DFT results

- FeGa (space group R-3m): r²SCAN largest atom-resolved magnetic moment 2.68 μB, μ_0M_s 1.03 T, absolute spin polarisation at the Fermi level 64 %, energy advantage of parallel spin alignment over the best alternative arrangement 7 meV per magnetic atom
- In3Ga4V9O24 (space group P-3m1): r2SCAN+U (remark: the magnetic order is undecided) largest atom-resolved magnetic moment 1.50 μB, μ_0M_s 0.00 T, energy advantage of parallel spin alignment over the best alternative arrangement -39.2 meV per magnetic atom
- Li₃MnNb₄O₁₂ (space group P1): r²SCAN largest atom-resolved magnetic moment 4.03 μB, μ_0M_s 0.22 T, absolute spin polarisation at the Fermi level 68 %, energy advantage of parallel spin alignment over the best alternative arrangement 5 meV per magnetic atom
- RhTiS₃ (space group P1): r2SCAN+rVV10 (remark: the magnetic order is undecided) largest atom-resolved magnetic moment 0.19 μB, μ_0M_s 0.01 T, absolute spin polarisation at the Fermi level 2 %, energy advantage of parallel spin alignment over the best alternative arrangement 0.0 meV per magnetic atom
- NbMoAl₆ (space group P4/mmm): r²SCAN largest atom-resolved magnetic moment 0.57 μB, μ_0M_s 0.00 T, absolute spin polarisation at the Fermi level 0.00 %, energy advantage of parallel spin alignment over the best alternative arrangement -20 meV per magnetic atom
- FeSc₃O₆ (space group R3): r2SCAN+U largest atom-resolved magnetic moment 3.95 μB, μ_0M_s 0.00 T, energy advantage of parallel spin alignment over the best alternative arrangement -74 meV per magnetic atom
- CaNF (space group P-1): r²SCAN largest atom-resolved magnetic moment 0.29 μB, μ_0M_s 0.00 T
- La₂NbAg (space group P2/c): r²SCAN (remark: the magnetic order is undecided) largest atom-resolved magnetic moment 0.30 μB, μ_0M_s 0.12 T, absolute spin polarisation at the Fermi level 4 %, energy advantage of parallel spin alignment over the best alternative arrangement 0.0 meV per magnetic atom
- GdSiS₃ (space group P2₁/c): r²SCAN (remark: the magnetic order is undecided) largest atom-resolved magnetic moment 6.98 μB, μ_0M_s 0.00 T, energy advantage of parallel spin alignment over the best alternative arrangement 0.0 meV per magnetic atom
- ScV2Ge (space group I41/amd): r²SCAN largest atom-resolved magnetic moment 1.05 μB, μ_0M_s 0.00 T, absolute spin polarisation at the Fermi level 0.00 %
- Cr₂Mn₃SiC (space group Fd-3m): r²SCAN largest atom-resolved magnetic moment 2.81 μB, μ_0M_s 0.37 T, absolute spin polarisation at the Fermi level 57 %
- MnCoAsF (space group Pm): r2SCAN+rVV10 (remark: the magnetic order is undecided) largest atom-resolved magnetic moment 4.35 μB, μ_0M_s 0.27 T, absolute spin polarisation at the Fermi level 20 %, energy advantage of parallel spin alignment over the best alternative arrangement -20 meV per magnetic atom